Calculated properties

r²SCAN gives Na2AuF8 (space group No. 12) an energy above hull of 35 meV/atom, a cohesive energy of 2.84 eV/atom, a density of 4.27 g/cm³ and a formation energy with spin-orbit coupling of -1.716 eV/atom.
r²SCAN gives SmCuSb2 (space group No. 129) an electron phonon coupling lambda of 0.40, a three lowest branches share of lambda of 30 %, a superconducting temperature without 4f moments of 0.17 K, a superconducting temperature anisotropic without 4f moments of 0.32 K, a superconducting temperature by McMillan's formula without 4f moments of 0.21 K and a superconducting temperature by Allen and Dynes formula without 4f moments of 0.21 K.
r2SCAN+rVV10 predicts that a cubic Si(110)/orthorhombic InGaN2(100) [wurtzite (11-20)] stack has a work of separation of 2.47 J/m², a shortest distance across of 1.74 Å and an interface dipole of 0.982 eV.
HSEsol gives BiSc15Mo8O48 (space group Fmm2) a calculated band gap with spin-orbit coupling of 2.48 eV, a density of 4.84 g/cm³ and an energy above competing phases of 70 meV/atom.
r²SCAN predicts that LaCrS3 (space group No. 62) has a mean phonon frequency (La) of 111 cm-1, a mean phonon frequency (Cr) of 220 cm-1 and a mean phonon frequency (S) of 245 cm-1.
r²SCAN predicts that Ti10GeSb6 (space group No. 162) has an absorption of a small sphere in water (400 to 700 nm) of 17 μm²/μm³ and an absorption of a small sphere in water (700 to 1350 nm) of 5.5 μm²/μm³.
r2SCAN+U+rVV10 predicts that KFe3Cl12 (space group No. 161) has a net moment of 0.81 μB/atom.
r²SCAN gives NaBiHgF6 (space group No. 143) a quadrupole coupling size (Bi) of 35.0 MHz and a highest NQR line (Bi) of 5.83 MHz.
r²SCAN gives Zr2PTe (space group No. 160) a calculated band gap with spin-orbit coupling of 0.00 eV.
r²SCAN gives TiFeRhSn (space group No. 216) a states at the Fermi level per eV per atom of its element (Ti 3d) of 0.36, a states at the Fermi level per eV per atom of its element (Fe 3d) of 0.50, a states at the Fermi level per eV per atom of its element (Rh 4d) of 0.26, a states at the Fermi level per eV per atom of its element (Sn 5s) of 0.013 and a states at the Fermi level per eV per atom of its element (Sn 5p) of 0.14.
r²SCAN predicts that Ni2CoS4 (space group No. 74) has an interband ε2 (3 eV) of 12 and an interband ε2 (5 eV) of 4.7.
r2SCAN+rVV10 predicts that Sr2Bi4Sb (space group No. 69) has a calculated band gap with spin-orbit coupling of 0.00 eV.
r²SCAN predicts that CdPtSbO6 (space group No. 163) has a mean Bader charge (Cd) of 1.44 e, a mean Bader charge (Pt) of 1.81 e, a mean Bader charge (Sb) of 3.00 e and a mean Bader charge (O) of -1.04 e.
r²SCAN gives Ca2Ni2Si (space group No. 15) an interband ε2 (3 eV) of 8.4 and an interband ε2 (5 eV) of 5.0.
HSE06 predicts that AuLaO2 (space group No. 166) has a calculated band gap of 3.76 eV.
r²SCAN predicts that Sc2NiAg (space group No. 225) has an absorption of a small sphere in water (400 to 700 nm) of 22 μm²/μm³ and an absorption of a small sphere in water (700 to 1350 nm) of 12 μm²/μm³.
r²SCAN gives BaAgGa (space group No. 12) a reflectance (450 nm) of 47 %, a reflectance (550 nm) of 47 %, a reflectance (633 nm) of 52 % and a reflectance (650 nm) of 52 %.
r²SCAN gives Sc6Se2S (space group No. 14) a resistivity times mean free path along worst axis of 37.8 ×10⁻¹⁶ Ω m².
HSE06 gives a tin vacancy defect in BaZn3Sn4O12 (space group No. 204) (remark: further charges may be stable) a transition level above valence band (0/-4) of 1.83 eV and a transition level below conduction band (0/-4) of 1.12 eV.
HSE06 gives CePaC2 (space group No. 166) a volume of 17.7 Å³/atom.
r²SCAN predicts that AcPdRuO6 (space group No. 163) has an energy above hull of 0.0 meV/atom, a cohesive energy of 5.13 eV/atom, a density of 6.96 g/cm³ and a formation energy with spin-orbit coupling of -1.693 eV/atom.
PBEsol gives SrLaPSe (space group No. 160) (under biaxial strain of +1.6% in the (0001) plane, other dimensions fixed) a lowest optical phonon at the zone centre (negative if imaginary) of 91.82 cm⁻¹.
r2SCAN+rVV10 predicts that CsRb2K3Cl6 (space group No. 12) has a mean Bader charge (Cs) of 0.84 e, a mean Bader charge (Rb) of 0.85 e, a mean Bader charge (K) of 0.85 e and a mean Bader charge (Cl) of -0.85 e.
r²SCAN predicts that the SrPtIn6 (001) surface (space group No. 123) (a half-occupied layer of Sr termination above In) has a tensile surface stress averaged over directions of 1.4 N/m.